* Zn3SeS2 (Cc): Boltzmann equation in r²SCAN max-to-min anisotropy ratio of the phonon thermal conductivity at 300 K from r²SCAN BTE calculations 1.17, lowest directional κL at 300 K (r2SCAN, phonon BTE) 16.52 W/m·K, mean phonon Γ/ω at 300 K (r2SCAN BTE) 1.50 %, directionally averaged lattice thermal conductivity κL at 300 K from the r2SCAN phonon BTE 17.89 W/m·K, direction-averaged κL (r2SCAN, 300 K, 20 nm grains) 2.9 W/m·K
* FeSi-type RuSi (P213): Boltzmann equation in r²SCAN max-to-min anisotropy ratio of the phonon thermal conductivity at 300 K from r²SCAN BTE calculations 1.00, lowest directional κL at 300 K (r2SCAN, phonon BTE) 16.02 W/m·K, mean phonon Γ/ω (r2SCAN, 300 K) 0.7 %, directionally averaged lattice thermal conductivity κL at 300 K from the r2SCAN phonon BTE 16.02 W/m·K
* La₂WN₃ (Immm): Boltzmann equation in r²SCAN (remark: without scattering by electrons; metallic, and in good metals electrons carry most of the heat; the lattice part leaves out scattering by electrons, so may be too high) max-to-min anisotropy ratio of the phonon thermal conductivity at 300 K from r²SCAN BTE calculations 2.52, lowest directional κL at 300 K (r2SCAN, phonon BTE) 4.32 W/m·K, κl,avg at T = 300 K (r²SCAN) 7.12 W/m·K
* Mg₃SeS₂ (Cc): Boltzmann equation in r²SCAN max-to-min anisotropy ratio of the phonon thermal conductivity at 300 K from r²SCAN BTE calculations 1.22, lowest directional κL at 300 K (r2SCAN, phonon BTE) 12.11 W/m·K, mean phonon Γ/ω at 300 K (r2SCAN BTE) 0.69 %, directionally averaged lattice thermal conductivity κL at 300 K from the r2SCAN phonon BTE 13.43 W/m·K, direction-averaged κL (r2SCAN, 300 K, 20 nm grains) 3.6 W/m·K